DFT results

Crystal	Space group	System	Theory	Remark	Result
ZnAl2Se4	Fd-3m	holes	r2SCAN with spin–orbit coupling	-	max. power factor/τ (T = 300 K) 35 ×10¹⁰ W/(m K² s); max. power factor/τ (T = 600 K) 60 ×10¹⁰ W/(m K² s); max. power factor/τ (T = 900 K) 74 ×10¹⁰ W/(m K² s)
B₂₃.₂Al₁₆.₈O₆₀ glass	-	-	r2SCAN+rVV10	a learned potential made the glass	harmonic specific heat at 500 K 1.13 J g⁻¹ K⁻¹; harmonic specific heat at 600 K 1.21 J g⁻¹ K⁻¹